YPd₂As₂ (space group P-3m1, no. 164) was studied in DFT (PBEsol), where its volume of the unit cell equals 95.27 Å³ and its number of formula units Z equals 1. Within PET-OMat-S (machine-learned potential), Ag₁₂In₂Sn (space group I4/m, no. 87) is found to have a unit cell volume of 566.7 Å³, a number of formula units Z of 2 and a volume per atom of 18.89 Å³. Sr₂CePuO₆ (space group P2₁/c, no. 14) was studied in r²SCAN+U, where its unit cell volume (20 atoms) equals 317.0 Å³. Within r²SCANh, KUVO₆ (space group Cmme, no. 67) is found to have a conventional cell volume of 708.1 Å³, a number of formula units Z of 4 and a volume per atom of 19.67 Å³. ThRhAl (space group P-62m, no. 189) was studied in SevenNet-0 (machine-learned potential), where its volume of the conventional unit cell (Z = 3) equals 187.0 Å³. Within r²SCAN+rVV10, GeIr₂O₇ (space group P2/m, no. 10) is found to have a unit-cell volume of 101.6 Å³ and a number of formula units Z of 1. Within r²SCAN+rVV10, C₁₅H₁₂Cl₂O₂ (space group P-1, no. 2) is found to have a unit cell volume (62 atoms) of 634.3 Å³. Within DFT (PBEsol), Ca3SbBr3 (space group Pm-3m) is found to have a volume of the conventional unit cell of 219.9 Å³ and a number of atoms in the cell of 7. 2H-VTe₂ was studied in DFT-LDA, where its unit cell volume (Z = 2) equals 145.2 Å³. Within HSE12, Sr₃Ca₃Co₂CuAl₃ (space group Cm, no. 8) is found to have a cell volume of 729.0 Å³ and a number of atoms in the cell of 24. Within r²SCAN+SOC, ZrPtSi₂ (space group Cmcm, no. 63) is found to have a volume of the unit cell of 262.3 Å³ and a number of formula units Z of 4. Ca2Pt4Ga3Al (space group P-4m2) was studied in r2SCAN meta-GGA, where its cell volume V equals 184.9 Å³ and its number of atoms in the cell equals 10. Within DFT (PBEsol), Ru₂AgSn₄ (space group R-3m, no. 166) is found to have a unit-cell volume (hexagonal axes, Z = 3) of 436.2 Å³. Within rev-vdW-DF2, ordered W₀.₅Mo₀.₅Te₂ (space group Amm2, no. 38) is found to have a volume of the conventional unit cell of 312.9 Å³ and a number of atoms in the cell of 12. Within PET-OMAD-S (machine-learned potential), ordered Cd₀.₂₅Zn₀.₇₅Se (space group P3m1, no. 156) is found to have a conventional cell volume (8 atoms) of 190.1 Å³. K₂AuCl₄ (space group P4/mmm, no. 123) was studied in MACE-MPA-0 (machine-learned potential), where its unit-cell volume equals 222.8 Å³ and its number of formula units Z equals 1. Within PET-OMat-S (machine-learned potential), PtPdIr₂Si₄ (space group Pm, no. 6) is found to have a unit cell volume of 119.2 Å³ and a number of formula units Z of 1. Within HSE06+D3, K₂TcCl₆ (space group Fm-3m, no. 225) is found to have a volume of the conventional unit cell of 905.0 Å³ and a number of atoms in the cell of 36. Within PET-OMAD-S (machine-learned potential), ZrTiO4 (space group I-4m2) is found to have a volume of the unit cell (12 atoms) of 152.7 Å³ and a volume per atom of 12.72 Å³. Ca₂RuPbO₆ (space group P4/mmm, no. 123) was studied in MACE-MPA-0 (machine-learned potential), where its cell volume equals 138.2 Å³ and its number of formula units Z equals 1. Within r2SCAN meta-GGA, ZrHg (space group P4/mmm, no. 123) is found to have a unit-cell volume of 42.70 Å³ and a number of formula units Z of 1. Within PET-OMat-S (machine-learned potential), GdMnRuSn₂ (space group I-4m2, no. 119) is found to have a cell volume V (10 atoms) of 214.3 Å³. Rb₂SrRu₂O₇ (space group I4/mmm, no. 139) was studied in r2SCAN meta-GGA, where its unit cell volume (Z = 2) equals 338.9 Å³ and its volume per atom equals 14.12 Å³. Within PBE+rVV10L, WZrS₄ (space group P-6m2, no. 187) is found to have a volume of the unit cell (Z = 1) of 122.0 Å³. Within PET-OMat-S (machine-learned potential), Rb₂KAg₃Sb₂ (space group R-3m, no. 166) is found to have a conventional cell volume (hexagonal axes, 24 atoms) of 833.4 Å³. Ru₂CuAl₃ (space group Pmma, no. 51) was studied in DFT (PBEsol), where its cell volume equals 157.3 Å³, its number of formula units Z equals 2 and its volume per atom equals 13.11 Å³. Within r2SCAN meta-GGA, CrNi9Sn2 (space group P4/mmm) is found to have a cell volume V (12 atoms) of 144.0 Å³. Within DFT (PBE), NiCu₃ (space group Fm-3m, no. 225) is found to have a unit cell volume of 186.7 Å³ and a number of atoms in the cell of 16. Within DFT (PBEsol), Mg2HgZn3Te6 (space group P3m1) is found to have a cell volume (Z = 1) of 368.7 Å³. NaAgF3 (space group Pnma) was studied in r2SCAN meta-GGA, where its unit cell volume (Z = 4) equals 277.6 Å³. B2 TiNi (space group Pm-3m) was studied in optB88-vdW, where its unit cell volume (Z = 1) equals 27.00 Å³ and its volume per atom equals 13.50 Å³. Within DFT (PBEsol), La2SnSe (space group R-3m) is found to have a unit cell volume (hexagonal axes) of 369.0 Å³ and a number of formula units Z of 3.